Computed values

Ca-Pt-Sn compound Ca7Pt4Sn13 (P4/m) | r2SCAN meta-GGA | dNN(Pt–Sn): 2.65 Å | distance between nearest tin atoms: 2.82 Å | dNN(Ca–Sn): 3.21 Å
C14H14CuN8O12 (P-1) | r2SCAN+rVV10 | elastic shear modulus: 9.4 GPa | elastic modulus: 25.0 GPa | Poisson ratio: 0.33 | density: 1.98 g cm⁻³ | incompressibility K: 20.4 GPa | universal anisotropy factor AU: 6.1
cubic cesium tin chloride | r2SCAN+rVV10 | hull distance: 27 meV/atom | crystal binding energy relative to isolated atoms: 3.33 eV per atom | density: 3.53 g cm⁻³ | formation energy with SOC: -1.691 eV per atom; vs experiment: CsSnCl3 (monoclinic, P21/c): density = 3.45 g/cm³ (single crystal, directly measured density)
scandium zinc germanide ScZn2Ge (P4/mmm) | r2SCAN meta-GGA | absorption cross section per unit volume of a small sphere in water from 400 to 700 nm: 12 μm²/μm³ | absorption cross section per unit volume of a small sphere in water from 700 to 1350 nm: 4.5 μm²/μm³